First-principles data

Compound  Space group  Functional  Remark  Second-highest principal plasma energy divided by the highest
YMgGa  P-62m  r²SCAN  only rough, in a semimetal  0.56